Calculated properties

cubic HfZrFeRu [F-43m] by DFT (r2SCAN) => energy above hull 93 meV/atom, cohesive energy 6.17 eV/atom, states at Fermi level 0.36 per eV per atom, unenhanced Sommerfeld coefficient 3.40 mJ/(mol K²), density 10.72 g/cm³, formation energy with spin-orbit coupling -0.420 eV/atom
monoclinic Ag2Al [P21/m] by DFT (r2SCAN) => energy above hull 11 meV/atom, cohesive energy 3.16 eV/atom, states at Fermi level 0.25 per eV per atom, unenhanced Sommerfeld coefficient 1.77 mJ/(mol K²), density 8.11 g/cm³ [expt.: Ag2Al (Mg type (hP2), P63/mmc): density = 8.12 g/cm³]
orthorhombic PdGeSe [Pca21] by DFT (r2SCAN) => energy above hull 5 meV/atom, cohesive energy 3.94 eV/atom, states at Fermi level 0.019 per eV per atom, unenhanced Sommerfeld coefficient 0.15 mJ/(mol K²), density 7.62 g/cm³
Ag2Au8Si [Imm2] by DFT (r2SCAN) => energy above hull 37 meV/atom, cohesive energy 3.45 eV/atom, states at Fermi level 0.20 per eV per atom, unenhanced Sommerfeld coefficient 5.2 mJ/(mol K²), density 15.49 g/cm³, formation energy with spin-orbit coupling -0.010 eV/atom
MgCoIr [Imma] by DFT (r2SCAN) => energy above hull 78 meV/atom, cohesive energy 4.71 eV/atom, states at Fermi level 0.48 per eV per atom, unenhanced Sommerfeld coefficient 3.42 mJ/(mol K²), density 10.29 g/cm³, formation energy with spin-orbit coupling -0.193 eV/atom
orthorhombic BiCuNiO4 [Imma] by r2SCAN+U => energy above hull 159 meV/atom, states at Fermi level 0.17 per eV per atom, unenhanced Sommerfeld coefficient 2.87 mJ/(mol K²), density 7.66 g/cm³, formation energy with spin-orbit coupling -0.895 eV/atom
VRuIrPt [Pmmm] by DFT (r2SCAN) => energy above hull 13 meV/atom, cohesive energy 6.38 eV/atom, states at Fermi level 0.43 per eV per atom, unenhanced Sommerfeld coefficient 4.08 mJ/(mol K²), density 16.14 g/cm³, formation energy with spin-orbit coupling -0.439 eV/atom
orthorhombic Ba6Cu2Al [Immm] by DFT (r2SCAN) => energy above hull 83 meV/atom, cohesive energy 2.64 eV/atom, states at Fermi level 0.80 per eV per atom, unenhanced Sommerfeld coefficient 17.01 mJ/(mol K²), density 4.36 g/cm³
tetragonal CaCoPdGe2 [I-4m2] by DFT (r2SCAN) => energy above hull 15 meV/atom, cohesive energy 4.28 eV/atom, states at Fermi level 0.36 per eV per atom, unenhanced Sommerfeld coefficient 4.25 mJ/(mol K²), density 6.59 g/cm³
Ti2RhPd9 [P4/mmm] by DFT (r2SCAN) => energy above hull 73 meV/atom, cohesive energy 4.72 eV/atom, states at Fermi level 0.56 per eV per atom, unenhanced Sommerfeld coefficient 15.8 mJ/(mol K²), density 10.83 g/cm³
tetragonal Cr3Pt12Al [P4/mmm] by DFT (r2SCAN) => energy above hull 6 meV/atom, cohesive energy 5.57 eV/atom, states at Fermi level 1.24 per eV per atom, unenhanced Sommerfeld coefficient 46.9 mJ/(mol K²), density 17.73 g/cm³, formation energy with spin-orbit coupling -0.412 eV/atom
cubic SrLaMgZn [F-43m] by DFT (r2SCAN) => energy above hull 107 meV/atom, cohesive energy 2.33 eV/atom, states at Fermi level 0.72 per eV per atom, unenhanced Sommerfeld coefficient 6.80 mJ/(mol K²), density 4.29 g/cm³